## GaAlBAs3 (Pm), S_{As} defect (site 6 of 6), 1/24 substitution
PBEsol results
remark: doubtful: the cell may not be fully relaxed
mean distance from the doped site to its 2 nearest neighbours: 2.041 Å